Simulation summary

amorphous W74P18Pt8 by r²SCAN (remark: a learned potential made the glass; this method failed its lab check) => sum of electronic and vibrational thermal conductivities at 300 K 5.00 W/mK, κe at 300 K 4.46 W/mK, lattice thermal conductivity at 300 K 0.53 W/mK